Computed values

Y3Ru2Ga in P4/mmm was studied in r2SCAN, where its volume of the unit cell equals 124.1 Å³ and its number of formula units Z equals 1. Within PET-MAD-S 1.6 (machine-learned potential), La2Pd3IrGa4 in P4mm is found to have a unit cell volume of 194.1 Å³ and a number of atoms in the cell of 10. Within PBEsol, ordered AlAs₀.₅Sb₀.₅ in No. 115 is found to have a unit-cell volume of 103.7 Å³ and a number of atoms in the cell of 4. LaRu₂SnP in No. 129 was studied in r2SCAN, where its unit cell volume equals 187.9 Å³ and its number of formula units Z equals 2. TiW₂Pt in No. 40 was studied in PET-OMAD-S (machine-learned potential), where its cell volume V equals 246.3 Å³ and its number of formula units Z equals 4. Within PET-OMAD-S (machine-learned potential), WMn₂Si in No. 225 is found to have a cell volume V of 189.0 Å³ and a number of atoms in the cell of 16. Within r2SCAN+rVV10, K₂LiP in No. 63 is found to have a unit cell volume of 447.8 Å³ and a number of formula units Z of 4. Within PET-OMat-S+D3(BJ) (machine-learned potential), Hf3Ge3N8 in Imm2 is found to have a cell volume of 334.3 Å³ and a number of atoms in the cell of 28. Within PBEsol, InGa3AsPSb2 in Cm is found to have a unit cell volume of 418.6 Å³, a number of formula units Z of 2 and a volume per atom of 26.16 Å³. Within HSE06, Ga5PAs4 in I-4m2 is found to have a conventional cell volume (20 atoms) of 448.1 Å³. Within GFN1-xTB (tight binding), CaTi₂O₄ in No. 63 is found to have a unit-cell volume of 209.6 Å³ and a number of formula units Z of 4. Within HSE06, Mo₄AlGeC₂ in No. 187 is found to have a volume of the unit cell (8 atoms) of 104.6 Å³. Within r2SCAN, CdSb₂S₄ in No. 12 is found to have a unit-cell volume of 391.2 Å³, a number of formula units Z of 2 and a volume per atom of 27.94 Å³. Within r2SCAN, BaY₂Pd₃ in No. 63 is found to have a unit-cell volume (Z = 4) of 611.0 Å³. Within r2SCAN+D4, LiBa₄Ga₅Se₁₂ in No. 114 is found to have a volume of the unit cell of 1215 Å³ and a number of atoms in the cell of 44. In3Ga3As2Sb4 in P3m1 was studied in r2SCAN, where its conventional cell volume equals 358.5 Å³ and its number of formula units Z equals 1. CaBiSbO₆ in No. 163 was studied in r2SCAN, where its unit cell volume (18 atoms) equals 252.7 Å³ and its volume per atom equals 14.04 Å³. Within PBEsol, Al₇P₆Sb in No. 8 is found to have a volume of the conventional unit cell of 602.8 Å³ and a number of atoms in the cell of 28. Ca₄P₂BrI in No. 166 was studied in PBEsol, where its unit-cell volume (hexagonal axes) equals 658.2 Å³, its number of formula units Z equals 3 and its volume per atom equals 27.43 Å³. Within optB88-vdW, CuCN in P6mm (remark: doubtful: it relaxed to a cell whose proportions differ from the given one's by over 8%) is found to have a unit-cell volume (3 atoms) of 46.84 Å³. La₄Y₂O₆Te₃ in No. 139 was studied in r2SCAN, where its volume of the unit cell (30 atoms) equals 640.8 Å³. Ba₃GeO in No. 221 was studied in LAK, where its unit-cell volume (5 atoms) equals 160.7 Å³ and its volume per atom equals 32.14 Å³. Hg4SSe3 in Pm was studied in HSE06, where its cell volume equals 229.6 Å³, its number of formula units Z equals 1 and its volume per atom equals 28.71 Å³. NiNbN₂ in No. 12 was studied in r2SCAN+rVV10, where its volume of the unit cell (Z = 4) equals 193.8 Å³.